Calculated properties

PET-MAD (a learned potential that was trained on r²SCAN), at its own relaxed structure and not DFT's predicts that Na$_{2}$O$_{3}$Si (space group Cmc2$_{1}$, #36) has a unit-cell volume of 305.0 Å³, a number of atoms in the cell of 24 and a volume per atom of 12.71 Å³. PET-OMAD-S (machine-learned potential) gives Mo$_{5}$Nb$_{2}$Ti (space group I4/mmm, #139) a unit cell volume of 252.4 Å³ and a number of atoms in the cell of 16. revTPSS gives NaO$_{10}$Te$_{4}$Y (space group P4$_{2}$/nbc, #133) a unit-cell volume of 1093 Å³ and a number of atoms in the cell of 64. PBEsol predicts that ordered W$_{0.4}$Mo$_{0.6}$ (space group Fmmm, #69) (remark: doubtful: it relaxed to a cell whose proportions differ from the given one's by over 8%) has a unit cell volume of 309.5 Å³ and a number of atoms in the cell of 20. r2SCAN gives H$_{6}$IrK$_{2}$Li (space group P$\bar{3}$m1, #164) a volume of the conventional unit cell of 139.5 Å³, a number of atoms in the cell of 10 and a volume per atom of 13.95 Å³. r²SCAN+rVV10 gives FeB-type BTi a unit cell volume of 84.40 Å³, a number of formula units Z of 4 and a volume per atom of 10.55 Å³. r2SCAN predicts that BaScSe2F (space group P4/mmm) has a conventional cell volume of 119.5 Å³ and a number of formula units Z of 1. PET-MAD-S 1.6 (machine-learned potential) gives chalcopyrite AgGaS$_{2}$ (space group I$\bar{4}$2d, #122) a unit cell volume (16 atoms) of 344.7 Å³. SevenNet-l3i5+D3(BJ) (machine-learned potential) predicts that ordered SnS$_{1.5}$Se$_{0.5}$ (space group P$\bar{1}$, #2) has a unit-cell volume of 289.3 Å³ and a number of atoms in the cell of 12. SevenNet-0 (machine-learned potential) predicts that Zr4CdSiC2 (space group P-6m2) has a unit-cell volume (8 atoms) of 139.5 Å³ and a volume per atom of 17.44 Å³. PBEsol predicts that HgMgSe$_{4}$Zn$_{2}$ (space group Ama2, #40) has a unit cell volume of 793.9 Å³ and a number of formula units Z of 4. PBE gives CuMn$_{2}$Ni$_{2}$Th (space group P6/mmm, #191) a unit-cell volume (Z = 3) of 275.2 Å³.